According to DD-RSH-CAM, O vacancy in α-V2O5 (space group Pmmn) (site 4e at 0.25 0.1 0.49) (remark: further charges may be stable) has an average phonon energy for hole capture in charge state +1 of 103 meV.